{"compound": "hafnium platinum silicide HfPtSi", "space_group": "Pnma, No. 62", "method": "DFT-PBEsol", "min. optical phonon freq. at Γ (imag. as negative) [cm-1]": 77.15, "α_V/3 (300 K) [ppm/°C]": 7.604, "mode-averaged Grüneisen parameter at T = 300 K": 2.001, "heat capacity at 300 K under constant pressure [J/(mol K)]": 68.94, "entropy at 298.15 K [J/(mol K)]": 94.14}
{"compound": "BSi₂Sb", "space_group": "I-42d, No. 122", "method": "DFT-r2SCAN", "min. optical phonon freq. at Γ (imag. as negative) [cm-1]": 116.5, "α_V/3 (300 K) [ppm/°C]": 3.997, "mode-averaged Grüneisen parameter at T = 300 K": 0.673, "heat capacity at 300 K under constant pressure [J/(mol K)]": 77.80, "entropy at 298.15 K [J/(mol K)]": 80.72}
{"compound": "intermetallic RuRhGa₂", "space_group": "P4/mmm, No. 123", "method": "DFT-PBEsol", "min. optical phonon freq. at Γ (imag. as negative) [cm-1]": 94.68, "α_V/3 (300 K) [ppm/°C]": 10.19, "mode-averaged Grüneisen parameter at T = 300 K": 2.304, "heat capacity at 300 K under constant pressure [J/(mol K)]": 96.96, "entropy at 298.15 K [J/(mol K)]": 127.64}
{"compound": "Ga₃AlP₂As₂", "space_group": "Cmm2, No. 35", "method": "DFT-r2SCAN", "min. optical phonon freq. at Γ (imag. as negative) [cm-1]": 94.03, "α_V/3 (300 K) [ppm/°C]": 4.841, "mode-averaged Grüneisen parameter at T = 300 K": 0.689, "heat capacity at 300 K under constant pressure [J/(mol K)]": 177.76, "entropy at 298.15 K [J/(mol K)]": 220.32}
{"compound": "ZrGe2O6", "space_group": "P-31m", "method": "PET-OMAD-S (machine-learned potential)", "min. optical phonon freq. at Γ (imag. as negative) [cm-1]": 165.9, "α_V/3 (300 K) [ppm/°C]": 4.899, "mode-averaged Grüneisen parameter at T = 300 K": 1.109, "heat capacity at 300 K under constant pressure [J/(mol K)]": 164.97, "entropy at 298.15 K [J/(mol K)]": 142.20}
{"compound": "LaWN3", "space_group": "P21/m", "method": "DFT-PBEsol", "min. optical phonon freq. at Γ (imag. as negative) [cm-1]": 59.78, "α_V/3 (300 K) [ppm/°C]": 10.16, "mode-averaged Grüneisen parameter at T = 300 K": 1.358, "heat capacity at 300 K under constant pressure [J/(mol K)]": 95.10, "entropy at 298.15 K [J/(mol K)]": 113.15}
{"compound": "Be₂SbN₃", "space_group": "Cmc2₁, No. 36", "method": "DFT-r2SCAN", "min. optical phonon freq. at Γ (imag. as negative) [cm-1]": 148.5, "α_V/3 (300 K) [ppm/°C]": 4.809, "mode-averaged Grüneisen parameter at T = 300 K": 0.975, "heat capacity at 300 K under constant pressure [J/(mol K)]": 90.54, "entropy at 298.15 K [J/(mol K)]": 65.16}
{"compound": "cadmium lead arsenide CdPbAs₂", "space_group": "P-4m2, No. 115", "method": "DFT-PBEsol", "min. optical phonon freq. at Γ (imag. as negative) [cm-1]": 32.60, "α_V/3 (300 K) [ppm/°C]": 4.333, "mode-averaged Grüneisen parameter at T = 300 K": 0.472, "heat capacity at 300 K under constant pressure [J/(mol K)]": 96.88, "entropy at 298.15 K [J/(mol K)]": 176.68}
{"compound": "magnesium cadmium mercury selenide MgCdHgSe₃", "space_group": "Cm, No. 8", "method": "DFT-r2SCAN", "min. optical phonon freq. at Γ (imag. as negative) [cm-1]": 29.18, "α_V/3 (300 K) [ppm/°C]": 3.572, "mode-averaged Grüneisen parameter at T = 300 K": 0.387, "heat capacity at 300 K under constant pressure [J/(mol K)]": 142.80, "entropy at 298.15 K [J/(mol K)]": 253.50}
{"compound": "lead tin selenide Pb₂SnSe₃", "space_group": "P-3m1, No. 164", "method": "PET-OMAD-S (machine-learned potential)", "min. optical phonon freq. at Γ (imag. as negative) [cm-1]": 41.62, "α_V/3 (300 K) [ppm/°C]": 22.95, "linear thermal expansion coefficient perpendicular to the c axis at 300 K [ppm/°C]": 25.76, "CTE ∥ c at 300 K [ppm/°C]": 17.32, "mode-averaged Grüneisen parameter at T = 300 K": 2.208, "heat capacity at 300 K under constant pressure [J/(mol K)]": 154.32}
{"compound": "tantalum molybdenum silicide Ta₂MoSi₆", "space_group": "C222, No. 21", "method": "DFT-r2SCAN", "min. optical phonon freq. at Γ (imag. as negative) [cm-1]": 133.6, "α_V/3 (300 K) [ppm/°C]": 6.977, "mode-averaged Grüneisen parameter at T = 300 K": 1.641, "heat capacity at 300 K under constant pressure [J/(mol K)]": 197.46, "entropy at 298.15 K [J/(mol K)]": 200.70}
{"compound": "4H-copper (Cu)", "space_group": "P6₃/mmc, No. 194", "method": "DFT-PBEsol", "min. optical phonon freq. at Γ (imag. as negative) [cm-1]": 78.91, "α_V/3 (300 K) [ppm/°C]": 14.09, "mode-averaged Grüneisen parameter at T = 300 K": 2.026, "heat capacity at 300 K under constant pressure [J/(mol K)]": 24.27, "entropy at 298.15 K [J/(mol K)]": 31.57, "expt.": "Cu (Fm-3m): linear thermal expansion coefficient = 16.7 10⁻⁶/K (298 K), Grüneisen parameter = 2.04 (at normal volume (V/V0 = 1)), heat capacity = 24.5 J/(mol K) (solid), standard entropy = 7.913 cal/(mol K) (298 K)"}
{"compound": "ordered BeS₀.₅Se₀.₅", "space_group": "I-42d, No. 122", "method": "DFT-r2SCAN", "min. optical phonon freq. at Γ (imag. as negative) [cm-1]": 166.2, "α_V/3 (300 K) [ppm/°C]": 6.399, "mode-averaged Grüneisen parameter at T = 300 K": 0.849, "heat capacity at 300 K under constant pressure [J/(mol K)]": 38.22, "entropy at 298.15 K [J/(mol K)]": 36.40}
{"compound": "ordered Ge₀.₂Si₀.₈C", "space_group": "I-4, No. 82", "method": "DFT-r2SCAN", "min. optical phonon freq. at Γ (imag. as negative) [cm-1]": 289.8, "α_V/3 (300 K) [ppm/°C]": 2.530, "mode-averaged Grüneisen parameter at T = 300 K": 0.766, "heat capacity at 300 K under constant pressure [J/(mol K)]": 27.86, "entropy at 298.15 K [J/(mol K)]": 18.286}
{"compound": "strontium silver oxide SrAgO₂", "space_group": "P4/mmm, No. 123", "method": "DFT-PBEsol", "min. optical phonon freq. at Γ (imag. as negative) [cm-1]": 92.94, "α_V/3 (300 K) [ppm/°C]": 16.57, "linear thermal expansion coefficient perpendicular to the c axis at 300 K [ppm/°C]": 9.154, "CTE ∥ c at 300 K [ppm/°C]": 31.40, "mode-averaged Grüneisen parameter at T = 300 K": 1.872, "heat capacity at 300 K under constant pressure [J/(mol K)]": 91.96}
{"compound": "Nb3Ni", "space_group": "Pm-3n", "method": "DFT-r2SCAN", "min. optical phonon freq. at Γ (imag. as negative) [cm-1]": 119.8, "α_V/3 (300 K) [ppm/°C]": 6.713, "mode-averaged Grüneisen parameter at T = 300 K": 1.548, "heat capacity at 300 K under constant pressure [J/(mol K)]": 98.60, "entropy at 298.15 K [J/(mol K)]": 136.96}